Simulation summary

Q: What does PBE give for TiCu2MgO4 (space group C2/m)?
A: The cell volume V is 187.1 Å³ and the number of atoms in the cell is 16.

Q: What does r²SCAN give for PdAgCsTe2 (space group P2/m)?
A: The cell volume V (5 atoms) is 157.7 Å³.